Computed values

r²SCAN+D4 gives ThTeF₂ (space group Cmcm) a unit cell volume (Z = 4) of 374.7 Å³.

r2SCAN gives Mg₁₄ZnGa (space group P6̄m2) a unit cell volume of 341.0 Å³ and a number of formula units Z of 1.

PET-OMAD-S (machine-learned potential) gives YMg₂B₆ (space group R3̄m) a unit-cell volume (hexagonal axes, 27 atoms) of 281.0 Å³.

PBE+SOC predicts that alpha-WC has a conventional cell volume of 21.15 Å³ and a number of formula units Z of 1.

LDA gives Y₄IrTe₃ (space group Cmmm) a unit cell volume of 428.4 Å³ and a number of formula units Z of 2.

r2SCAN gives HfZr3Pd2 (space group P4mm) a cell volume V of 119.0 Å³ and a number of formula units Z of 1.

SevenNet-0 (machine-learned potential) predicts that hexagonal HfB₂ has a unit-cell volume (Z = 1) of 29.89 Å³.

HSE06 predicts that ScHfIr₂ (space group Fm3̄m) has a volume of the unit cell of 272.7 Å³ and a number of formula units Z of 4.

HSE06+D3 predicts that Sr2Mg(BO3)2 (space group C2/m) has a cell volume (Z = 2) of 241.8 Å³.

PBEsol predicts that LaFe4Sb12 (space group Im-3) has a unit cell volume (Z = 2) of 743.6 Å³ and a volume per atom of 21.87 Å³.

HSE06 gives TaW₂MoP₄ (space group Amm2) a unit cell volume (Z = 2) of 232.5 Å³.

SevenNet-0+D3(BJ) (machine-learned potential) gives In₂AsSb (space group Pmm2) a cell volume of 379.6 Å³ and a number of formula units Z of 3.

PBE gives ScF3 (space group Fm-3m) a cell volume of 153.2 Å³ and a number of formula units Z of 4.

rVV10 predicts that C₃₄H₁₆ (space group P2₁/c) has a unit cell volume (Z = 2) of 907.1 Å³.

r2SCAN gives CsNaF2 (space group Cmcm) a unit cell volume (16 atoms) of 329.9 Å³.

PET-OMAD-S (machine-learned potential) predicts that MgHg₄SSe₄ (space group R3m) has a cell volume V (hexagonal axes) of 826.5 Å³, a number of formula units Z of 3 and a volume per atom of 27.55 Å³.